Within HSE06+D3, RbKLiAlAs$_{2}$ in Cmce is found to have a total spin moment of 0.00 μB/formula unit.

Within r2SCAN+rVV10, chalcopyrite CuFeS$_{2}$ (remark: in its own antiferromagnetic order) is found to have a magnetic moment of 0.00 μB/formula unit.

Within r2SCAN+rVV10, SrCr(BO3)2 in R-3 (remark: the magnetic order is undecided) is found to have a net moment of 2.0 μB/formula unit.

Nb$_{2}$WCo$_{5}$Ni$_{4}$ in Pmm2 was studied in vdW-DF-C09, where its net moment equals 0.00 μB/formula unit.

Within DFT (PBEsol), Ti3C in P-3m1 is found to have a net moment of 0.00 μB/formula unit.

Ti16MnC8As7 in P-6m2 was studied in DFT (PBEsol), where its net magnetic moment equals 0.00 μB per formula unit.

Within rev-vdW-DF2, Nd$_{2}$Cu$_{2}$Hg in Cmmm (remark: 4f moments left out) is found to have a magnetic moment per formula unit of 0.00 μB.

Y2Mg3P4 in P-6m2 was studied in r2SCAN+rVV10, where its total magnetic moment per formula unit equals 0.00 μB.